Ge4Se3S (P-1), at 300 K by r2SCAN+rVV10 -> median speed (heat carriers along the worst direction) 1.3 km/s, median lifetime (heat carriers along the worst direction) 32 ps
Cs2LiMnO4 (Cmc21, No. 36), absolute temperature 300 K by r2SCAN+U -> median speed (heat carriers along the best direction) 1.5 km/s, median lifetime (heat carriers along the best direction) 5.9 ps
layered LiCoO2 (R-3m), at 600 K by r2SCAN+U -> median speed (heat carriers along the worst direction) 3.2 km/s, median lifetime (heat carriers along the worst direction) 4.4 ps
In4Se3S2 (C2/m, No. 12), absolute temperature 300 K by r2SCAN+rVV10 -> median speed (heat carriers along the worst direction) 1.2 km/s, median lifetime (heat carriers along the worst direction) 8.6 ps
WMoSe3S (P3m1, No. 156), absolute temperature 300 K by r2SCAN+rVV10 -> median speed (heat carriers along the best direction) 2.4 km/s, median lifetime (heat carriers along the best direction) 53 ps
cobalt(IV) oxide (C2/m, No. 12), absolute temperature 300 K by r2SCAN+U+rVV10 -> median speed (heat carriers along the worst direction) 1.5 km/s, median lifetime (heat carriers along the worst direction) 30 ps
Al2TiBr8 (Pnnm, No. 58), absolute temperature 300 K by r2SCAN+U+rVV10 -> median speed (heat carriers along the best direction) 1.2 km/s, median lifetime (heat carriers along the best direction) 5.0 ps
gallium antimonate (Cmmm, No. 65), absolute temperature 600 K by r2SCAN meta-GGA -> median speed (heat carriers along the best direction) 3.7 km/s, median lifetime (heat carriers along the best direction) 4.2 ps
Hg-1223 (Hg1223), absolute temperature 600 K by r2SCAN meta-GGA -> median speed (heat carriers along the best direction) 2.1 km/s, median lifetime (heat carriers along the best direction) 0.98 ps
K2NaGaAs2 (Ibam, No. 72), absolute temperature 300 K by r2SCAN+rVV10 -> median speed (heat carriers along the worst direction) 1.3 km/s, median lifetime (heat carriers along the worst direction) 11 ps
KPt2S3 (R-3m), at 600 K by r2SCAN meta-GGA -> median speed (heat carriers along the worst direction) 1.0 km/s, median lifetime (heat carriers along the worst direction) 8.7 ps
MnCr2Se4 (C2/m), at 300 K by r2SCAN meta-GGA -> median speed (heat carriers along the best direction) 1.7 km/s, median lifetime (heat carriers along the best direction) 8.1 ps
lanthanum heptatantalate (P-6c2, No. 188), absolute temperature 300 K by r2SCAN meta-GGA -> median speed (heat carriers) 2.9 km/s
MgNi4O8 (R-3m, No. 166), absolute temperature 600 K by r2SCAN+U -> median speed (heat carriers along the best direction) 3.9 km/s, median lifetime (heat carriers along the best direction) 5.2 ps
RbCrSe2 (R3m), at 600 K by r2SCAN meta-GGA -> median speed (heat carriers along the worst direction) 1.6 km/s, median lifetime (heat carriers along the worst direction) 5.5 ps
Sr3ScP3 (Pnma, No. 62), absolute temperature 300 K by r2SCAN+rVV10 -> median speed (heat carriers along the best direction) 1.7 km/s, median lifetime (heat carriers along the best direction) 7.0 ps
CaY2S4 (Pnma, No. 62), absolute temperature 300 K by r2SCAN meta-GGA -> median speed (heat carriers along the worst direction) 2.1 km/s, median lifetime (heat carriers along the worst direction) 15 ps
RaFe2Se4 (I4/m), at 300 K by r2SCAN+rVV10 -> median speed (heat carriers along the best direction) 1.4 km/s, median lifetime (heat carriers along the best direction) 2.8 ps
RbFeS2 (C2/c, No. 15), absolute temperature 300 K by r2SCAN+rVV10 -> median speed (heat carriers along the best direction) 2.1 km/s, median lifetime (heat carriers along the best direction) 2.2 ps
Cs3GdSb2O6 (P-3m1, No. 164), absolute temperature 600 K by r2SCAN meta-GGA -> median speed (heat carriers along the best direction) 1.7 km/s, median lifetime (heat carriers along the best direction) 7.7 ps
In3AsSe3 (Pmn21, No. 31), absolute temperature 600 K by r2SCAN+rVV10 -> median speed (heat carriers along the worst direction) 1.1 km/s, median lifetime (heat carriers along the worst direction) 9.5 ps
iron(II) orthosilicate olivine, absolute temperature 600 K by r2SCAN+U -> median speed (heat carriers along the best direction) 2.5 km/s, median lifetime (heat carriers along the best direction) 1.4 ps
red copper oxide (I41/amd, No. 141), absolute temperature 300 K by r2SCAN meta-GGA -> median speed (heat carriers along the best direction) 2.4 km/s, median lifetime (heat carriers along the best direction) 0.71 ps
RbAgZrSeS2 (P21/m, No. 11), absolute temperature 300 K by r2SCAN+rVV10 -> median speed (heat carriers along the best direction) 1.7 km/s, median lifetime (heat carriers along the best direction) 7.3 ps
Mn3PtO8 (R-3m, No. 166), absolute temperature 300 K by r2SCAN+U+rVV10 -> median speed (heat carriers along the worst direction) 1.4 km/s, median lifetime (heat carriers along the worst direction) 41 ps
CrMoSe4 (P-6m2, No. 187), absolute temperature 300 K by r2SCAN+rVV10 -> median speed (heat carriers along the best direction) 2.3 km/s, median lifetime (heat carriers along the best direction) 27 ps
Y4N2SeS2 (C2/m, No. 12), absolute temperature 600 K by r2SCAN meta-GGA -> median speed (heat carriers along the worst direction) 2.1 km/s, median lifetime (heat carriers along the worst direction) 6.6 ps
C6H4Cl2N2NiO (P2/c, No. 13), absolute temperature 300 K by r2SCAN+rVV10 -> median speed (heat carriers) 2.1 km/s
ZnSiP (Cm, No. 8), absolute temperature 600 K by r2SCAN+rVV10 -> median speed (heat carriers along the best direction) 2.9 km/s, median lifetime (heat carriers along the best direction) 2.8 ps
BaIn2Te2S2 (Cccm), at 300 K by r2SCAN+rVV10 -> median speed (heat carriers along the best direction) 1.4 km/s, median lifetime (heat carriers along the best direction) 12 ps
GaCrS3 (Pnma, No. 62), absolute temperature 600 K by r2SCAN meta-GGA -> median speed (heat carriers along the best direction) 2.3 km/s, median lifetime (heat carriers along the best direction) 13 ps
Sc3AsTe3 (P63/m, No. 176), absolute temperature 600 K by r2SCAN+rVV10 -> median speed (heat carriers along the worst direction) 1.5 km/s, median lifetime (heat carriers along the worst direction) 13 ps